| Crystal | Space group | Theory | Remark | Incompressibility [GPa] | observed |
|---|---|---|---|---|---|
| rock-salt TiN | Fm-3m | r2SCAN+rVV10 | - | 303 | bulk modulus = 318 GPa (rock-salt) |
| orthorhombic V6Fe3B | Cmcm | r²SCAN | - | 160 | - |
| orthorhombic Ba2Mn4Pb3Ge | Amm2 | GGA-PBEsol | not the ground state | 46 | - |
| monoclinic P12O25 | P21/m | r2SCAN+rVV10 | - | 44 | - |
| orthorhombic LiHgI3 | Cmc21 | r2SCAN+rVV10 | - | 15 | - |
| rhombohedral RuGaF6 | R-3 | HSE06 | - | 39 | - |
| tetragonal BeHg3S4 | I-42m | HISS | - | 74 | - |
| tetragonal ZrNb | P4/nmm | r²SCAN | - | 117 | - |
| cubic YMn7O12 | Im-3 | r2SCAN+U | - | 204 | - |
| monoclinic NiPd2Bi4 | C2/m | r²SCAN | - | 78 | - |
| Sc(NH3)Cl3 | P-1 | r2SCAN+rVV10 | - | 17 | - |
| Ti2VAl | Fm-3m | r²SCAN | - | 120 | - |
| ZnBeTe2 | Pna21 | r2SCAN+rVV10 | - | 56 | - |
| rhombohedral CaCo(SeO4)2 | R-3 | r2SCAN+U | - | 67 | - |
| Y8P3NSe4 | R-3m | r²SCAN | - | 91 | - |
| orthorhombic CeCoSi2 | Cmcm | r²SCAN | - | 119 | - |
| ZnSiN2 | I-42d | r²SCAN | - | 217 | - |
| trigonal Cd5Se4S | P3m1 | r2SCAN+rVV10 | - | 55 | - |
| K2CoCr4O14·2H2O | P-1 | r2SCAN+U | - | 27 | - |
| La2CuSi | Amm2 | r²SCAN | - | 52 | - |
| rhombohedral LiPtSc6I12 | R-3 | r2SCAN+rVV10 | - | 25 | - |
| tetragonal LaYSn6 | P4/mmm | r²SCAN | - | 61 | - |
| orthorhombic CdSnSTe | Pmm2 | PET-OMAD-S (machine-learned potential) | - | 33 | - |
| LaYMgAl | F-43m | r²SCAN | - | 49 | - |